Task: estimate the r²SCAN+rVV10 result for orthorhombic GdScO3(100) with a cubic SrTiO3(110) overlayer.
Answer: work of separation 2.94 J m⁻², minimum distance across the interface d_min 1.97 Å and interfacial dipole energy 0.288 eV

Q: What does DFT (PBEsol) give for IKNiO6 (P312) (-1.2% uniaxial strain along [0001])?
A: The photon energy at which the absorption coefficient reaches 10 μm⁻¹ is 1.528 eV, the reflectance at 589 nm is 24.11 %, the index of refraction at 589 nm is 2.552, the extinction coefficient at 589 nm is 0.913, the index of refraction at 193 nm is 1.256 and the extinction coefficient at 193 nm is 0.164.